Formula, Symmetry, Functional, Optical reflectivity R at 450 nm [%], Optical reflectivity R at 550 nm [%], Optical reflectivity R at 633 nm [%], Optical reflectivity R at 650 nm [%]
Mg2Zr3Au3, P63/mcm, r2SCAN, 51, 63, 65, 65
ordered SrIr2Sb0.5As1.5, No. 115, r2SCAN, 41, 45, 54, 55
YAu2Zn2, No. 139, r2SCAN, 48, 56, 75, 77
La2Cu3Si5, No. 72, r2SCAN, 55, 57, 58, 58